## tetragonal Pd7InAs2 (space group I4/mmm)
r2SCAN with the coupling to phonons results
r2SCAN electronic specific heat coefficient γ, including any spin-orbit correction: 13.28 mJ/(mol K²)

## Co3Be4B2 (space group P-62m), spin-orbit: if heavy
r2SCAN with the coupling to phonons results
r2SCAN electronic specific heat coefficient γ, including any spin-orbit correction: 7.72 mJ/(mol K²)

## tetragonal Ba2Ta5O9 (space group P4/mmm)
Eliashberg theory (on r2SCAN's linear response, with PBEsol's spin-orbit correction) results
r2SCAN electronic specific heat coefficient γ, including any spin-orbit correction: 6.05 mJ/(mol K²)
anisotropic Migdal–Eliashberg critical temperature Tc (r²SCAN, SOC-corrected where applicable): 1.7 K
dimensionless e-ph coupling constant: 0.22
isotropic Migdal–Eliashberg critical temperature: 0.0 K
electron–phonon coupling constant times mean square phonon energy (r2SCAN, including any spin–orbit correction): 370 meV²
α²F-weighted log-average phonon energy from r2SCAN, including any correction for SOC: 30.3 meV

## tetragonal CsAgSn3 (space group I4mm)
Eliashberg theory (on r2SCAN's linear response, with PBEsol's spin-orbit correction) results
r2SCAN electronic specific heat coefficient γ, including any spin-orbit correction: 8.90 mJ/(mol K²)
anisotropic Migdal–Eliashberg critical temperature Tc (r²SCAN, SOC-corrected where applicable): 2.2 K
EPC constant λ (r2SCAN, SOC-corrected where applicable): 0.68
r2SCAN-based isotropic Migdal–Eliashberg critical temperature corrected for spin-orbit interaction where applicable: 2.0 K
defect-free London length λL calculated with r2SCAN, including the spin-orbit correction if any: 61 nm
clean-limit coherence length (r2SCAN, with any SOC correction): 271 nm

## tetragonal Nb5Si3 (space group I4/mcm), spin-orbit: if heavy
r2SCAN with the coupling to phonons results
r2SCAN electronic specific heat coefficient γ, including any spin-orbit correction: 8.93 mJ/(mol K²)

## Ti3CuO (space group Cmcm)
r2SCAN with the coupling to phonons results
r2SCAN electronic specific heat coefficient γ, including any spin-orbit correction: 14.38 mJ/(mol K²)

## orthorhombic In3SbTe2 (space group Immm)
Eliashberg theory (on r2SCAN's linear response, with PBEsol's spin-orbit correction) results
r2SCAN electronic specific heat coefficient γ, including any spin-orbit correction: 5.75 mJ/(mol K²)
anisotropic Migdal–Eliashberg critical temperature Tc (r²SCAN, SOC-corrected where applicable): 0.4 K
dimensionless e-ph coupling constant: 0.446
r2SCAN-based isotropic Migdal–Eliashberg critical temperature corrected for spin-orbit interaction where applicable: 0.4 K
defect-free London length λL calculated with r2SCAN, including the spin-orbit correction if any: 42 nm
clean-limit coherence length (r2SCAN, with any SOC correction): 2834 nm

## SrMg2Ag4 (space group I4/mmm)
r2SCAN with the coupling to phonons results
r2SCAN electronic specific heat coefficient γ, including any spin-orbit correction: 8.29 mJ/(mol K²)